Formula; Symmetry; Case; Theory; Remark; Result
orthorhombic GaGeBr; Cmcm, orthorhombic; -; r2SCAN+rVV10; -; "rigidity modulus 19.1 GPa; elastic modulus 46.4 GPa; Poisson's coefficient ν 0.21; theoretical density 4.64 g/cm^3; bulk modulus −V(∂P/∂V) 23.1 GPa; elastic anisotropy index Aᵁ 1.8"
skutterudite NiSb3; -; (100)-oriented surface, outermost layer a half-occupied layer of Sb, subsurface Sb and Ni; r2SCAN meta-GGA; -; workfunction 4.5 eV
rhombohedral HoLiNa2Cl6; R3, rhombohedral; -; r2SCAN+rVV10; -; "effective hole mass parallel to the ab plane 6.2 m_e; m*_h,∥c 2.5 m_e"
monoclinic ScCuSrTe3; P21/m, monoclinic; -; r2SCAN+rVV10; -; "hole effective mass along b 0.23 m_e; effective hole mass 11° away from the [101] direction 1.1 m_e; effective hole mass 6° away from the [10−1] direction 6.3 m_e"
hexagonal Fe3Ta4; P6/mmm, hexagonal; -; r2SCAN meta-GGA; -; "Ta-site μ_spin magnitude (incl. SOC) 0.19 μ_B; Fe-site μ_spin magnitude (incl. SOC) 2.08 μ_B; net spin magnetisation including spin-orbit coupling 4.68 μB per formula unit"
tetragonal SnAlCo2; I4/mmm, tetragonal; -; DFT (PBEsol); -; net magnetization 0.3 μB per atom
tetragonal ZnBeSi2P4; I-4, tetragonal; antisite Be on the Zn sublattice, at the defect's most favorable μ limit; r2SCAN with HSE06 band edges; -; charge-state 0 formation energy (E_F at the VB maximum) 0.00 eV
tetragonal Zr5B2Te; I4/mcm, tetragonal; -; r2SCAN meta-GGA; -; "average net Bader charge per Zr atom 1.07 e; average net Bader charge per B atom -1.77 e; average net Bader charge per Te atom -1.81 e"
tetragonal Na2FrSbS4; I-42m, tetragonal; Si substituting for Sb, 1/4 substitution; r2SCAN+rVV10; -; ΔE_sub -0.6 eV
tetragonal InCuSiTe4; I-4, tetragonal; hole transport; r2SCAN+SOC; The undoped crystal's own electrons and holes change the coefficient by 10 μV/K or more up to 10¹⁸ per cm³ at 900 K, and the second set's often at heavier doping and lower temperature too. Those values hang on the gap, and on giving electrons and holes the same relaxation time. r2SCAN usually makes a gap too narrow. HSE06 gives these bands a gap of 1.51 eV; "peak τ-scaled power factor σS²/τ at 300 K 10 ×10¹⁰ W/(m K² s); peak τ-scaled power factor σS²/τ at 600 K 29 ×10¹⁰ W/(m K² s); peak τ-scaled power factor σS²/τ at 900 K 43 ×10¹⁰ W/(m K² s)"
tetragonal Al8Cu4Ho; I4/mmm, tetragonal; -; r2SCAN meta-GGA; -; "interband part of Im ε(ω) at a photon energy of 3 eV 22; interband part of Im ε(ω) at a photon energy of 5 eV 6.4"
Mg2SnSiN4; I-42m; -0.5% uniaxial strain along [001]; DFT (PBEsol); -; "energy at which optical absorption first reaches 10 per micrometre 3.354 eV; reflectivity R(λ = 589 nm) 19.87 %; refractive index at a wavelength of 589 nm 2.602; k at 589 nm 0.124; refractive index at a wavelength of 193 nm 2.433; k at 193 nm 1.153"